r2SCAN, harmonic run on Pb₂TmSbO₆ in C2/c finished: antimony mean force constant ⟨F⟩ calculated with r2SCAN = 548 N/m